Simulation summary

At the r2SCAN level, NASICON-type RbZr$_2$(AsO$_4$)$_3$ shows a hole self-trapping energy of 0.886 eV and a hole polaron level above the VBM of 2.52 eV.